DFT results

[r²SCAN+rVV10] rhombohedral Sn2BiTe [No. 166]: cell volume (hexagonal axes, 12 atoms) = 371.2 Å³, volume per atom = 30.93 Å³
[r²SCAN] orthorhombic YbNiSn [No. 62]: cell volume (Z = 4) = 240.4 Å³, volume per atom = 20.03 Å³
[r²SCAN+U] monoclinic CoPt3O4 [No. 12]: cell volume (Z = 2) = 193.3 Å³
[GGA-PBE] monoclinic BaNi2As2 [No. 12]: cell volume = 204.7 Å³, number of formula units Z = 2, volume per atom = 20.47 Å³